Computed values

crystal; space group; case; theory; result
cubic KCdF3; Pm-3m; electrons; HSE06+SOC; "Seebeck coefficient at 300 K (doping 1e+18 per cm³) -396 μV/K; Seebeck coefficient at 300 K (doping 1e+19 per cm³) -206 μV/K; Seebeck coefficient at 300 K (doping 1e+20 per cm³) -65 μV/K"
Ti2CaO5; Pmmn; holes; r2SCAN+SOC; "Seebeck coefficient at 300 K (doping 1e+18 per cm³) 717 μV/K; Seebeck coefficient at 300 K (doping 1e+19 per cm³) 520 μV/K; Seebeck coefficient at 300 K (doping 1e+20 per cm³) 326 μV/K; Seebeck coefficient at 300 K (doping 1e+21 per cm³) 162 μV/K"
RuPSe; P21/c; electrons; HSE06+SOC; "Seebeck coefficient at 300 K (doping 1e+18 per cm³) -562 μV/K; Seebeck coefficient at 300 K (doping 1e+19 per cm³) -365 μV/K; Seebeck coefficient at 300 K (doping 1e+20 per cm³) -178 μV/K; Seebeck coefficient at 300 K (doping 1e+21 per cm³) -53 μV/K"
CuBSeS; Cc; electrons; HSE06+SOC; "Seebeck coefficient at 300 K (doping 1e+18 per cm³) -382 μV/K; Seebeck coefficient at 300 K (doping 1e+19 per cm³) -193 μV/K; Seebeck coefficient at 300 K (doping 1e+20 per cm³) -59 μV/K"
ordered Hf0.5Zr0.5O2; P21/c; holes; HSE06+SOC; "Seebeck coefficient at 300 K (doping 1e+18 per cm³) 575 μV/K; Seebeck coefficient at 300 K (doping 1e+19 per cm³) 378 μV/K; Seebeck coefficient at 300 K (doping 1e+20 per cm³) 189 μV/K; Seebeck coefficient at 300 K (doping 1e+21 per cm³) 55 μV/K"
Hf2Y2O5S2; I4/mmm; holes; r2SCAN+SOC; "Seebeck coefficient at 300 K (doping 1e+18 per cm³) 518 μV/K; Seebeck coefficient at 300 K (doping 1e+19 per cm³) 322 μV/K; Seebeck coefficient at 300 K (doping 1e+20 per cm³) 148 μV/K; Seebeck coefficient at 300 K (doping 1e+21 per cm³) 22 μV/K"
silver(I) perrhenate (AgReO4); I41/a; electrons; r2SCAN+SOC; "Seebeck coefficient at 300 K (doping 1e+18 per cm³) -580 μV/K; Seebeck coefficient at 300 K (doping 1e+19 per cm³) -383 μV/K; Seebeck coefficient at 300 K (doping 1e+20 per cm³) -195 μV/K; Seebeck coefficient at 300 K (doping 1e+21 per cm³) -54 μV/K"
GaAl2P3; Cc; holes; HSE06+SOC; "Seebeck coefficient at 300 K (doping 1e+18 per cm³) 563 μV/K; Seebeck coefficient at 300 K (doping 1e+19 per cm³) 367 μV/K; Seebeck coefficient at 300 K (doping 1e+20 per cm³) 187 μV/K; Seebeck coefficient at 300 K (doping 1e+21 per cm³) 55 μV/K"